crystal; space group; method; result
cubic intermetallic LaAu4Ag; F-43m; PET-OMat-S (machine-learned potential); "unit cell volume 499.4 Å³; number of formula units Z 4; volume per atom 20.81 Å³"
triclinic samarium gold oxide (Sm3AuO6); P-1; r²SCANh; unit cell volume (10 atoms) 143.7 Å³
orthorhombic intermetallic MoW2Re; Ama2; PBEsol; unit cell volume (Z = 4) 248.0 Å³
double perovskite Ba2NaO6I; -; rSCAN; "unit cell volume 575.0 Å³; number of formula units Z 4"
AgTlI2; I4/mcm; PBEsol; "unit cell volume 509.8 Å³; number of formula units Z 4"
orthorhombic AlAgTeSe; I2_12_12_1; HSE06; "unit cell volume 441.3 Å³; number of atoms in the cell 16"
AlInGa2S6; R3; rSCAN; unit cell volume (hexagonal axes, 30 atoms) 566.1 Å³
T-CuLa2O4; I4/mmm; PBEsol; unit cell volume (14 atoms) 184.3 Å³
tetragonal BeGeAs2; I-42d; r²SCAN+rVV10; "unit cell volume (16 atoms) 313.4 Å³; volume per atom 19.59 Å³"
cubic intermetallic Mg7Hf; Fm-3m; PBE; "unit cell volume 720.2 Å³; number of atoms in the cell 32"
orthorhombic intermetallic Fe5Al3; Cmmm; r2SCAN; "unit cell volume 200.6 Å³; number of atoms in the cell 16"
Sr3LaMnCrO8; Amm2; r²SCAN+U; unit cell volume (28 atoms) 365.4 Å³
trigonal ZnS2O6Cl2; P-3; r²SCAN+rVV10; unit cell volume (Z = 1) 197.4 Å³
orthorhombic ordered Ge1.5Si1.5C2; Imm2; r2SCAN; "unit cell volume 257.4 Å³; number of atoms in the cell 20"
orthorhombic intermetallic WMoRu3Ag3; Amm2; PET-OMAD-S (machine-learned potential); unit cell volume (16 atoms) 239.3 Å³
tetragonal Si2GeC; P-4m2; PBE; unit cell volume (4 atoms) 61.20 Å³
monoclinic hafnium titanium tin sulfide (HfTiSn2S8); C2/m; PBE; "unit cell volume 558.4 Å³; number of atoms in the cell 24"
cubic ordered Sn0.375Si0.125Ge0.5; P-43m; MACE-MPA-0 (machine-learned potential); "unit cell volume 214.6 Å³; number of atoms in the cell 8"
tetragonal intermetallic Fe2PtPd; P4/mmm; EAM (force field); unit cell volume (Z = 1) 51.94 Å³
rhombohedral Sb2Po2Te; R-3m; r²SCAN+rVV10; "unit cell volume (hexagonal axes) 511.5 Å³; number of formula units Z 3"
rhombohedral ordered RuGe0.75Sn0.25; R3; PBE; unit cell volume (hexagonal axes, 24 atoms) 369.0 Å³
rhombohedral neodymium tungsten sulfide (NdW6S8); R-3; r²SCAN+rVV10; "unit cell volume (hexagonal axes) 823.5 Å³; number of formula units Z 3"
La2GaAl2Sn; Amm2; MACE-MPA-0 (machine-learned potential); "unit cell volume 308.8 Å³; number of formula units Z 2"
Zr3Nb3Ga2; Pmm2; PET-MAD-S 1.6 (machine-learned potential); unit cell volume (8 atoms) 152.1 Å³